| formula | symmetry | functional | remark | result |
|---|---|---|---|---|
| K2HfCl6 | Fm-3m | HSEsol | - | volume of the unit cell (Z = 4) 990.4 Å³ |
| MgAlV4O8 | No. 216 | r2SCAN | - | volume of the unit cell 572.3 Å³; number of atoms in the cell 56 |
| HfZrTaNbSn2 | No. 40 | PET-OMAD-S (machine-learned potential) | - | volume of the unit cell 493.4 Å³; number of formula units Z 4 |
| AlSbO4 | No. 13 | r²SCAN+rVV10 | - | volume of the unit cell (Z = 2) 119.2 Å³; volume per atom 9.930 Å³ |
| RbAgHfF6 | Cmcm | r2SCAN | - | volume of the unit cell 578.2 Å³; number of formula units Z 4 |
| C4H6N6O3 | C2/c | r²SCAN+D3(BJ)-ATM | - | volume of the unit cell (Z = 4) 719.9 Å³; volume per atom 9.472 Å³ |
| TaCo | Pm-3m | HSEsol | not the ground state | volume of the unit cell (2 atoms) 28.64 Å³ |
| Ca3Pr4C2Br10 | No. 2 | r²SCAN+rVV10 | - | volume of the unit cell 555.0 Å³; number of formula units Z 1 |
| SrAgO2 | No. 123 | HSEsol | - | volume of the unit cell 57.26 Å³; number of atoms in the cell 4 |
| TiMoGe4 | No. 12 | PBEsol | - | volume of the unit cell 182.5 Å³; number of formula units Z 2 |
| PbCdSTe | No. 160 | HSE06 | - | volume of the unit cell (hexagonal axes) 650.3 Å³; number of formula units Z 6 |
| MoS2 | No. 136 | PBEsol | - | volume of the unit cell (Z = 2) 107.6 Å³ |
| Ba3SnTi2O9 | No. 65 | LDA+U | - | volume of the unit cell 388.5 Å³; number of formula units Z 2 |
| Sr2CoMoO6 | No. 14 | r²SCAN+U | - | volume of the unit cell (Z = 2) 248.0 Å³ |
| HfSi2O6 | No. 15 | r2SCAN | - | volume of the unit cell 942.5 Å³; number of atoms in the cell 72 |
| MgHf3As4 | No. 221 | HSE06 | - | volume of the unit cell 159.0 Å³; number of formula units Z 1 |